Simulation summary

Q: What does GGA-PBEsol give for Na3InF6 (P21/c)?
A: The volume of the unit cell (Z = 2) is 271.4 Å³ and the volume per atom is 13.57 Å³.

Task: estimate the r²SCAN result for hexagonal LaB₂N₃ (P6/mmm).
Answer: volume of the unit cell 68.28 Å³ and number of formula units Z 1

Task: estimate the optB86b-vdW result for α-SnS (Pnma).
Answer: volume of the unit cell 195.1 Å³ and number of atoms in the cell 8

Task: estimate the r²SCAN result for high cristobalite (SiO₂).
Answer: volume of the unit cell (Z = 8) 405.6 Å³

Task: estimate the PET-OMat-S (machine-learned potential) result for Ti3CrN4 (P4/mmm).
Answer: volume of the unit cell (Z = 1) 75.34 Å³

Q: What does r2SCAN+U give for orthorhombic Mg₂NiO₃ (Immm)?
A: The volume of the unit cell is 110.6 Å³, the number of formula units Z is 2 and the volume per atom is 9.220 Å³.

Q: What does PET-OMat-S (machine-learned potential) give for KReF6 (Fm-3m)?
A: The volume of the unit cell is 767.7 Å³ and the number of atoms in the cell is 32.

Task: estimate the SOGGA result for monoclinic Cd₂Sn₂PAs₃ (C2).
Answer: volume of the unit cell 431.1 Å³ and number of atoms in the cell 16

Task: estimate the r2SCAN+rVV10 result for monoclinic C₁₅H₂₀N₂O₂ (C2).
Answer: volume of the unit cell (156 atoms) 1335 Å³

Q: What does r²SCAN give for ScAsSe (I4/mmm)?
A: The volume of the unit cell is 236.4 Å³, the number of formula units Z is 4 and the volume per atom is 19.70 Å³.

Task: estimate the r²SCAN result for triclinic Cd₂SiGeP₃As (P1).
Answer: volume of the unit cell 180.0 Å³, number of formula units Z 1 and volume per atom 22.50 Å³

Q: What does PBE+D3(BJ) give for monoclinic Bi₂SbAsS₄I₄ (Pm)?
A: The volume of the unit cell (Z = 1) is 346.4 Å³.

Task: estimate the r²SCAN result for rhombohedral InAl₃P₂Sb₂ (R3m).
Answer: volume of the unit cell (hexagonal axes, 24 atoms) 626.5 Å³

Q: What does GGA-PBEsol give for Ca2Cu4SiGe (P-3m1)?
A: The volume of the unit cell (8 atoms) is 141.5 Å³.

Q: What does r²SCAN give for orthorhombic HfTi₂N₂ (Immm)?
A: The volume of the unit cell is 123.0 Å³ and the number of formula units Z is 2.

Task: estimate the BEEF-vdW result for Hf2NbMn3 (P4/mmm) (remark: doubtful).
Answer: volume of the unit cell (Z = 1) 92.07 Å³